tetragonal Sc₄FeRu₃ [I4/mmm]
functional: r²SCAN
bare plasma frequency ωpl: 4.27 eV
rms Fermi velocity ⟨v_F²⟩^(1/2): 4.85 ×10⁵ m/s
ρλ: 14.1 ×10⁻¹⁶ Ω m²
smallest intraband plasma frequency: 3.07 eV
maximum Drude plasma frequency: 4.76 eV
electrical resistivity times electron mean free path (ρ·λ) for transport along the best axis: 11.5 ×10⁻¹⁶ Ω m²

tetragonal CuAl₃P₂Se₂ [P-4m2]
functional: ωB97X
V/N: 21 A^3/atom

tetragonal cadmium silicon phosphide [I-42d], Cd 3d5/2 core electrons
functional: HSE06
BE relative to the VBM: 401.81 eV

monoclinic MnNb₂S₆ [C2/m]
functional: r2SCAN+rVV10
largest spin magnetic moment in an atom-centered sphere: 3.07 Bohr magnetons

monoclinic Ni₅Rh₄Zn [C2/m]
functional: r²SCAN
net spin moment: 0.7 μB per atom

tetragonal Y₂Ni₃AgSi₄ [P-4m2]
functional: r²SCAN
Im ε_inter at ħω = 0.5 eV: 34
Im ε_inter at ħω = 0.75 eV: 28
Im ε_inter at ħω = 1 eV: 24
Im ε_inter at ħω = 1.25 eV: 23
Im ε_inter at ħω = 1.5 eV: 17
Im ε_inter at ħω = 2 eV: 12

(120) triclinic Fe₂Co₁₃ surface [P-1]
functional: r²SCAN
electron work function: 5.1 eV

tetragonal Fr₂MnF₄ [I4/mmm]
functional: r2SCAN with spin–orbit coupling
magnetocrystalline anisotropy constant: 0.063 MJ/m³
E_MAE: 0.057 meV per magnetic atom